DFT results

Formula & Symmetry & System & Theory & Result \\
\hline
FeGeF4 & Pmn21 & - & r2SCAN+U & Fe-site V_zz 12.7 ×10²¹ V/m²; iron electric field gradient (EFG) asymmetry parameter 0.07; Ge-site V_zz -12.6 ×10²¹ V/m²; germanium electric field gradient (EFG) asymmetry parameter 0.42; magnitude of C_Q(Ge) 59.9 MHz; highest pure quadrupole resonance frequency of germanium 9.84 MHz \\
triclinic ordered Hf0.25Zr0.75O2 & P1 & calculated at 300 K & DFT (r2SCAN) & lattice thermal conductivity along the a axis 7.8 W/(m K); lattice contribution to the b-axis thermal conductivity 8.8 W/(m K); c-axis lattice thermal conductivity 7.8 W/(m K) \\
half-Heusler ErPdSb & - & calculated at 600 K & DFT (r2SCAN) & frequency at 50% cumulative lattice thermal conductivity 56 cm-1; frequency at 90% cumulative lattice thermal conductivity 117 cm-1 \\
hexagonal CaY2Cu15 & P6/mmm & spin-orbit: if heavy & phonons alone in r2SCAN, at 300 K & intrinsic (phonon-limited) resistivity ρ_e-ph at T = 300 K (r²SCAN plus SOC correction, if any) 9.94 μΩ·cm; conduction-electron mean free path at 300 K calculated with r2SCAN plus any correction for spin-orbit interaction 11.5 nm \\
Y6Au2Se & P21/c & - & DFT (r2SCAN) & number of 4d electrons per yttrium atom in filled states 2.0; band center ε_4d − E_F of occupied Y states -1.68 eV; number of 5d electrons per gold atom in filled states 9.5; band center ε_5d − E_F of occupied Au states -5.11 eV; number of 4p electrons per selenium atom in filled states 4.6; band center ε_4p − E_F of occupied Se states -4.72 eV \\
tetragonal NaMnAs & P4/nmm & - & DFT (r2SCAN) & first-neighbor distance r(Mn–As) 2.57 Å; first-neighbor distance r(Na–As) 3.04 Å \\
tetragonal CaMgBi & P4/nmm & - & r2SCAN+rVV10 & incompressibility 38 GPa \\
Al5P3AsSb & R3m & - & hybrid DFT (HSE06) & calculated widest band gap in the vicinity of the Fermi level 0.727 eV; calculated energy separation between the highest filled and lowest empty states 0.727 eV \\